When Mn2SnGe (space group #107) is calculated with DFT-r2SCAN, the volume of the unit cell is 119.1 Å³ and the number of formula units Z is 2.
We ran DFT-r2SCAN on NaYGe (space group #194) and found that its volume of the unit cell (6 atoms) is 138.0 Å³ and its volume per atom is 23.00 Å³.
We ran DFT-PBEsol on ordered Ge0.125Sn0.875 (space group #215) and found that its unit cell volume is 265.4 Å³ and its number of atoms in the cell is 8.
We ran HSE03 on B2 NiAl and found that its cell volume (2 atoms) is 23.60 Å³.
We ran PET-OMAD-S+D3(BJ) (machine-learned potential) on In2PSb (space group #160) and found that its volume of the unit cell (hexagonal axes) is 690.8 Å³ and its number of formula units Z is 6.
When ordered Hg0.25Zn0.75Te (space group #156) is calculated with optB88-vdW, the cell volume is 254.7 Å³ and the number of atoms in the cell is 8.
We ran DFT-r2SCAN on MnFeCoPt (space group #216) and found that its unit cell volume is 214.7 Å³ and its number of formula units Z is 4.
We ran DFT-r2SCAN on MnIr2Ga4 (space group #166) and found that its unit cell volume (hexagonal axes) is 318.4 Å³, its number of formula units Z is 3 and its volume per atom is 15.16 Å³.